Computed values

Crystal & Symmetry & Theory & Result \\
\hline
CsNa5S6 & No. 38 & PET-MAD-S 1.6 (machine-learned potential) & unit cell volume (24 atoms) 627.2 Å³ \\
Lu3RhNi2 & No. 123 & SevenNet-l3i5 (machine-learned potential) & unit cell volume 110.4 Å³; number of atoms in the cell 6 \\
Cs2Te3 & No. 36 & r²SCAN+rVV10 & unit cell volume 892.0 Å³; number of formula units Z 4 \\
CaGe2P2 & No. 12 & rVV10 & unit cell volume (10 atoms) 219.1 Å³; volume per atom 21.91 Å³ \\
ZrTe & No. 129 & PBEsol & unit cell volume 95.42 Å³; number of formula units Z 2; volume per atom 23.85 Å³ \\
NaLaSe2 & No. 166 & LDA & unit cell volume (hexagonal axes, 12 atoms) 318.7 Å³ \\
LiMg & P4/mmm & PW91 & unit cell volume (Z = 1) 40.72 Å³; volume per atom 20.36 Å³ \\
Ag2Cu3 & No. 12 & MACE-MPA-0 (machine-learned potential) & unit cell volume 145.2 Å³; number of formula units Z 2 \\
K3Ho3PaS8 & No. 166 & r²SCAN+rVV10 & unit cell volume (hexagonal axes) 1219 Å³; number of formula units Z 3; volume per atom 27.09 Å³ \\
PdAgSn2 & No. 164 & r2SCAN & unit cell volume (Z = 1) 86.36 Å³; volume per atom 21.59 Å³ \\
Na2AlGaSe4 & No. 121 & r2SCAN & unit cell volume 370.2 Å³; number of formula units Z 2 \\
NaCl-type AgI & - & PET-OMAD-S (machine-learned potential) & unit cell volume 214.5 Å³; number of formula units Z 4 \\
Cs2Li2SeTe & P4mm & PBEsol & unit cell volume 184.6 Å³; number of atoms in the cell 6 \\
NaSn4S8 & No. 12 & r²SCAN+rVV10 & unit cell volume (Z = 2) 634.7 Å³ \\
In4Se3S & No. 156 & PBE+D3(BJ) & unit cell volume 227.5 Å³; number of formula units Z 1 \\
marcasite-type RuSb2 & Pnnm & PET-OMAD-S (machine-learned potential) & unit cell volume 126.0 Å³; number of atoms in the cell 6 \\